DFT results

| crystal | symmetry | system | method | result |
|---|---|---|---|---|
| triclinic CsSbBrF$_3$ | No. 2 | - | r2SCAN | magnitude of C$_Q$(Sb) 414 MHz; highest pure quadrupole resonance frequency of antimony 123 MHz; V$_{zz}$ at the Br nucleus -10.8 ×10²¹ V/m²; EFG asymmetry parameter η at the Br site 0.20; magnitude of C$_Q$(Br) 80.8 MHz; highest pure quadrupole resonance frequency of bromine 40.6 MHz |
| monoclinic Ba$_2$PtIn$_2$ | No. 12 | - | r2SCAN | average Bader volume of Ba 31.0 Å^3; average Bader volume of Pt 31.8 Å^3; average Bader volume of In 35.3 Å^3 |
| monoclinic YAl$_3$N$_4$ | No. 8 | electrons in the conduction band | HSE06 + spin-orbit coupling | absolute Seebeck coefficient S(T = 600 K) at doping level N = 1e+18 cm⁻³ -423 μV K⁻¹; absolute Seebeck coefficient S(T = 600 K) at doping level N = 1e+19 cm⁻³ -231 μV K⁻¹; absolute Seebeck coefficient S(T = 600 K) at doping level N = 1e+20 cm⁻³ -80 μV K⁻¹ |
| trigonal Ba$_2$CaTe$_3$ | No. 164 | vacancy on the Ba sublattice, defect formation energy minimized over growth conditions | r²SCAN+rVV10 with HSE06 band edges | formation energy E$_f$ of the defect with charge +2 for a Fermi level at the top of the valence band 1.34 eV; formation energy E$_f$ of the defect with charge -1 for a Fermi level at the top of the valence band 2.67 eV; formation energy E$_f$ of the defect with charge -2 for a Fermi level at the top of the valence band 3.35 eV |
| tetragonal YbRu$_2$P$_2$ | No. 139 | Ru-99 Mossbauer data | r2SCAN | isomer shift at Ru nuclei with respect to a metallic Ru absorber -0.43 mm/s; Ru quadrupole interaction eQV_zz 0.11 mm/s; V$_{zz}$ at the Ru nucleus 1.36 ×10²¹ V/m²; EFG asymmetry parameter η at the Ru site 0.00 |
| film of orthorhombic strontium zirconate (010) on cubic calcium selenide (100) | - | - | r²SCAN+rVV10 | work of separation 1.44 J/m^2; smallest cross-interface atomic separation 2.46 Å; interfacial dipole shift -0.926 eV |
| orthorhombic ordered SrIn$_{0.75}$Al$_{0.25}$ | No. 25 | - | r2SCAN | elastic constant C$_{11}$ 31.0 GPa; elastic constant C$_{12}$ 21.3 GPa; elastic constant C$_{13}$ 18.4 GPa; elastic constant C$_{22}$ 66.8 GPa; elastic constant C$_{23}$ 18.7 GPa; elastic constant C$_{33}$ 59.3 GPa |
| tetragonal Cs$_2$CaCdP$_2$ | No. 115 | - | r²SCAN+rVV10 | cell volume per atom 31.0 Å^3/atom |